formula & space group & method & remark & magnetic moment [μB/formula unit] \\
\hline
LiMn2Ge (lithium manganese germanide) & Fm-3m & DFT-r2SCAN & - & 0.00 \\
VCu2Zn & P4/mmm & DFT-r2SCAN & - & 0.00 \\
L21 MnFe2Ga & Fm-3m & DFT-HSE06 & not the ground state & 10.28 \\
CdIn2SnAs4 (cadmium indium tin arsenide) & I-42m & r2SCAN+rVV10 & - & 0.00 \\
Cs5Co2O7 & P21 & r2SCAN+U & the magnetic order is undecided & 0.00 \\
LaC4 (lanthanum carbide) & C2/m & DFT-r2SCAN & - & 0.00 \\
Ba-Pd-Ag compound Ba6Pd2Ag & P-31m & DFT-r2SCAN & - & 0.00 \\
cubic SrRuO3 & Pm-3m & DFT-PBEsol & not the ground state & 1.59 \\
NaBaMg2Cl7 (sodium barium magnesium chloride) & Imma & r2SCAN+rVV10 & - & 0.00 \\
MnCoGe & I4mm & WC & another spin order may be lower & 2.97 \\
PbAu2SeS & P212121 & r2SCAN+rVV10 & - & 0.00 \\
SnHgTiTe4 (tin mercury titanium telluride) & R3m & vdW-DF-C09 & - & 0.37 \\
Mn-Ir-Au compound Mn2Ir3Au2 & I4/mmm & DFT-r2SCAN & - & 0.00 \\
YTiFe11C (yttrium titanium iron carbide) & Imm2 & DFT-r2SCAN & - & 25.15 \\
Sr3Cu2O4Br2 & I4/mmm & vdW-DF-cx & - & 0.00 \\
half-Heusler titanium cobalt antimonide & F-43m & DFT-r2SCAN & - & 0.00 \\